Simulation summary

Q: What does HSE06 give for NaB13C2 (Imma)?
A: The computed electronic band gap is 3.38 eV.

Task: estimate the r²SCAN result for MgZr4S8 (magnesium zirconium sulfide) (C2/m).
Answer: stiffness coefficient c11 139 GPa, stiffness coefficient c12 37.7 GPa, stiffness coefficient c13 20.6 GPa, stiffness coefficient c22 135 GPa, stiffness coefficient c23 22.8 GPa and stiffness coefficient c33 68.8 GPa

Q: What does r2SCAN+U give for EuAl2Se4 (europium aluminum selenide) (Cccm)?
A: The ⟨μ_spin(Eu)⟩ including induced moments is 6.98 μB.

Q: What does r2SCAN+rVV10 give for KBiGeS3 (P21/m)?
A: The hull distance is 71 meV/atom, the atomisation energy per atom is 3.48 eV/atom, the theoretical density is 4.23 g/cm³ and the formation energy E_f calculated with spin–orbit coupling (SOC) is -0.629 eV/atom.

Q: What does r²SCAN give for amorphous Ge21Si19Te60 (remark: a learned potential made the glass)?
A: The static relative permittivity is 17.173.

Task: estimate the r2SCAN+rVV10 result for C12H19BiCl2N2 (P-1).
Answer: hull distance 164 meV/atom, atomisation energy per atom 4.38 eV/atom, theoretical density 2.09 g/cm³ and formation energy E_f calculated with spin–orbit coupling (SOC) -0.161 eV/atom

Q: What does r²SCAN give for MgHfIrPt intermetallic (I-4m2)?
A: The shear modulus is 85.2 GPa, the Young's modulus E is 222 GPa, the Poisson's ratio (μ) is 0.30, the theoretical density is 15 g/cm³, the bulk modulus of elasticity is 189 GPa and the universal elastic anisotropy (AU) is 0.44.

Task: estimate the r2SCAN+rVV10 result for Ag(PF6)2 (P-1).
Answer: pressure derivative of the band gap -36.0 meV/GPa, computed volumetric deformation potential of the energy gap 0.82 eV, computed derivative of the smallest direct gap with respect to ln V 0.95 eV, logarithmic volume derivative of the magnetic moment 0.03 and bulk modulus of elasticity 22.6 GPa